Hf₃W₂Si₃ in P6₃/mcm by GGA-PBE => total spin moment 0.00 μB/formula unit
SrCu3Sn4O12 in Im-3 by r2SCAN+U => total spin moment 3.0 μB/formula unit